Ca8Ga2Ge [C2/m] was studied in DFT-r2SCAN, where its energy above the convex hull equals 40 meV atom⁻¹, its cohesive energy (E_coh) equals 2.77 eV per atom, its N(E_F) equals 0.38 per eV per atom, its band-structure Sommerfeld coefficient γ_band equals 9.9 mJ/(mol K²) and its density ρ equals 2.64 g/cm^3. intermetallic Zr3FeCo8 [No. 160] was studied in DFT-r2SCAN, where its energy above the convex hull equals 53 meV atom⁻¹, its cohesive energy (E_coh) equals 5.14 eV per atom, its N(E_F) equals 0.67 per eV per atom, its band-structure Sommerfeld coefficient γ_band equals 19.0 mJ/(mol K²) and its density ρ equals 8.29 g/cm^3. PdAuGe2 [P21/m] was studied in DFT-r2SCAN, where its energy above the convex hull equals 121 meV atom⁻¹, its cohesive energy (E_coh) equals 3.91 eV per atom, its N(E_F) equals 0.29 per eV per atom, its band-structure Sommerfeld coefficient γ_band equals 2.72 mJ/(mol K²), its density ρ equals 10.64 g/cm^3 and its ΔH_f (incl. SOC) equals -0.090 eV per atom. La2CoNi3 [R-3m] was studied in DFT-r2SCAN, where its energy above the convex hull equals 82 meV atom⁻¹, its cohesive energy (E_coh) equals 4.57 eV per atom, its N(E_F) equals 0.68 per eV per atom, its band-structure Sommerfeld coefficient γ_band equals 9.60 mJ/(mol K²) and its density ρ equals 8.70 g/cm^3. Within DFT-r2SCAN, Ta2Ge [I4/mcm] is found to have an energy above the convex hull of 59 meV atom⁻¹, a cohesive energy (E_coh) of 6.93 eV per atom, a N(E_F) of 0.59 per eV per atom, a band-structure Sommerfeld coefficient γ_band of 4.14 mJ/(mol K²), a density ρ of 14.37 g/cm^3 and a ΔH_f (incl. SOC) of -0.351 eV per atom. Ti3TaC (titanium tantalum carbide) [No. 12] was studied in DFT-r2SCAN, where its energy above the convex hull equals 100 meV atom⁻¹, its cohesive energy (E_coh) equals 6.28 eV per atom, its N(E_F) equals 1.02 per eV per atom, its band-structure Sommerfeld coefficient γ_band equals 12.05 mJ/(mol K²), its density ρ equals 7.39 g/cm^3 and its ΔH_f (incl. SOC) equals -0.356 eV per atom. Within r2SCAN+rVV10, Ba6SbI3Br2 [No. 12] is found to have an energy above the convex hull of 36 meV atom⁻¹, a cohesive energy (E_coh) of 3.67 eV per atom, a N(E_F) of 0.53 per eV per atom, a band-structure Sommerfeld coefficient γ_band of 15.0 mJ/(mol K²), a density ρ of 5.14 g/cm^3 and a ΔH_f (incl. SOC) of -1.703 eV per atom. Within r2SCAN+rVV10, La8As3NS3 [No. 166] is found to have an energy above the convex hull of 74 meV atom⁻¹, a cohesive energy (E_coh) of 5.69 eV per atom, a N(E_F) of 0.48 per eV per atom, a band-structure Sommerfeld coefficient γ_band of 16.9 mJ/(mol K²) and a density ρ of 5.72 g/cm^3. Within DFT-r2SCAN, intermetallic La8Co4Ag [No. 12] is found to have an energy above the convex hull of 102 meV atom⁻¹, a cohesive energy (E_coh) of 4.08 eV per atom, a N(E_F) of 0.79 per eV per atom, a band-structure Sommerfeld coefficient γ_band of 24.2 mJ/(mol K²) and a density ρ of 6.31 g/cm^3. Within DFT-r2SCAN, intermetallic MgVRh2 [No. 225] is found to have an energy above the convex hull of 63 meV atom⁻¹, a cohesive energy (E_coh) of 4.78 eV per atom, a N(E_F) of 0.70 per eV per atom, a band-structure Sommerfeld coefficient γ_band of 6.60 mJ/(mol K²) and a density ρ of 8.30 g/cm^3. Within DFT-r2SCAN, Cd4O3F [Pmn21] is found to have an energy above the convex hull of 122 meV atom⁻¹, a cohesive energy (E_coh) of 3.00 eV per atom, a N(E_F) of 0.12 per eV per atom, a band-structure Sommerfeld coefficient γ_band of 2.24 mJ/(mol K²) and a density ρ of 6.27 g/cm^3. Within DFT-r2SCAN, intermetallic MgNiIn4 [No. 63] is found to have an energy above the convex hull of 46 meV atom⁻¹, a cohesive energy (E_coh) of 2.77 eV per atom, a N(E_F) of 0.34 per eV per atom, a band-structure Sommerfeld coefficient γ_band of 4.86 mJ/(mol K²) and a density ρ of 6.98 g/cm^3.